Simulation summary

- CuMn2InTe4 in I-42m: HSE06 average volume per atom 31.5 Å³ per atom
- tetragonal Fe3B in I-4: r²SCAN average volume per atom 9.9 Å³ per atom
- Cr-Ru compound CrRu in Cmmm: r²SCAN ΔHf 0.14 eV per atom
- In4Se3S2 in C2/m: r²SCAN+rVV10 (remark: with most of the surface rearranged) Wulff-shape surface energy Σγ_hkl A_hkl/ΣA_hkl 0.337 J/m^2, fractional area of the dominant set of symmetry-equivalent faces on the Wulff polyhedron 30 %, flatness of the crystal's equilibrium form 1.3, degree of elongation of the equilibrium particle shape 1.01, Wulff shape sphericity Ψ 0.90, formation energy at a particle size of 5 nm -0.554 eV per atom